- TiCo2Al5 intermetallic in No. 139: HSE12s volume of the unit cell (Z = 2) 214.2 Å³
- SrScF5 in Immm: HSE06 hybrid DFT volume of the unit cell (Z = 2) 247.9 Å³
- NaCu2InI6 (sodium copper indium iodide) in No. 5: r²SCAN+rVV10 volume of the unit cell (Z = 2) 672.2 Å³
- Yb2CuOsO6 in C2/m: r²SCAN+U volume of the unit cell 238.6 Å³, number of formula units Z 2, volume per atom 11.93 Å³